Q: What does r2SCAN meta-GGA give for orthorhombic ordered Si₀.₅Ge₀.₅ (Pmma)?
A: The cell volume V (4 atoms) is 85.62 Å³.

Task: estimate the r2SCAN+rVV10 result for monoclinic Zn₂NbOCl₆ (C2/m).
Answer: volume of the unit cell 890.8 Å³, number of formula units Z 4 and volume per atom 22.27 Å³

Q: What does DFT (PBEsol) give for monoclinic CdMg₂ZnO₄ (Pm)?
A: The cell volume V is 103.0 Å³, the number of formula units Z is 1 and the volume per atom is 12.88 Å³.

Q: What does GFN1-xTB (tight binding) give for trigonal TaSi₃C₄ (P3m1)?
A: The unit cell volume (8 atoms) is 95.41 Å³ and the volume per atom is 11.93 Å³.

Q: What does r2SCAN meta-GGA give for orthorhombic TaW₂MoN₄ (Amm2)?
A: The conventional cell volume is 165.0 Å³, the number of atoms in the cell is 16 and the volume per atom is 10.31 Å³.

Q: What does r2SCAN meta-GGA give for CuV3O8 (P-1)?
A: The unit-cell volume (12 atoms) is 150.8 Å³ and the volume per atom is 12.57 Å³.

Q: What does r2SCAN meta-GGA give for monoclinic Li₃WO₃N (Pc)?
A: The cell volume (16 atoms) is 146.9 Å³ and the volume per atom is 9.180 Å³.

Q: What does OFR2 give for InSb2 (P-3m1)?
A: The cell volume V is 84.17 Å³, the number of atoms in the cell is 3 and the volume per atom is 28.06 Å³.

Task: estimate the TM result for Ni6HfAl (P-6m2).
Answer: cell volume 93.83 Å³ and number of atoms in the cell 8

Q: What does r2SCAN meta-GGA give for orthorhombic In₂GaAs₂Sb (Imm2)?
A: The cell volume V is 342.6 Å³, the number of formula units Z is 2 and the volume per atom is 28.55 Å³.

Q: What does SevenNet-l3i5 (machine-learned potential) give for orthorhombic ZrRuRhZn (Pmmm)?
A: The unit cell volume (4 atoms) is 63.36 Å³.

Task: estimate the SevenNet-0 (machine-learned potential) result for triclinic La₃AuS₆ (P1̄).
Answer: unit cell volume (Z = 1) 260.3 Å³

Q: What does r2SCAN+U give for Cu7Mn11O24 (P1)?
A: The unit-cell volume is 437.6 Å³ and the number of formula units Z is 1.

Q: What does DFT (PBEsol) give for cubic BaCaTaNbO₆ (F4̄3m)?
A: The unit cell volume is 523.9 Å³ and the number of formula units Z is 4.

Q: What does r2SCAN meta-GGA give for monoclinic NaB₂F₇ (P2₁)?
A: The unit cell volume is 291.2 Å³ and the number of atoms in the cell is 20.

Q: What does HSE06 hybrid DFT give for LuScSe2 (R3m)?
A: The conventional cell volume (hexagonal axes, Z = 3) is 256.1 Å³ and the volume per atom is 21.34 Å³.

Task: estimate the r2SCAN meta-GGA result for orthorhombic hafnium digermanide (Immm).
Answer: volume of the unit cell 433.4 Å³ and number of formula units Z 8

Q: What does DFT (PBE) give for cubic Cr₃RhN (Pm3̄m)?
A: The unit-cell volume is 56.60 Å³ and the number of formula units Z is 1.

Q: What does r2SCAN+rVV10 give for rhombohedral Rb₃Ce₃CrSe₈ (R3̄m)?
A: The volume of the conventional unit cell (hexagonal axes, 45 atoms) is 1462 Å³.

Task: estimate the HSE06 hybrid DFT result for tetragonal CuBO₂ (I4̄2d).
Answer: volume of the conventional unit cell (16 atoms) 128.5 Å³

Task: estimate the r2SCAN meta-GGA result for tetragonal gallium antimonate (P4̄2₁m).
Answer: unit cell volume 129.2 Å³ and number of atoms in the cell 12

Task: estimate the r2SCAN+SOC result for orthorhombic LaAuInGa₂ (Imm2).
Answer: volume of the conventional unit cell (10 atoms) 220.6 Å³ and volume per atom 22.06 Å³

Q: What does HSE06 hybrid DFT give for NbV2Ru6Zn3 (Immm)?
A: The volume of the conventional unit cell is 325.2 Å³ and the number of formula units Z is 2.

Q: What does MACE-MPA-0 (machine-learned potential) give for TiCrCN (R3m) (remark: not the ground state)?
A: The cell volume (hexagonal axes, Z = 3) is 105.0 Å³.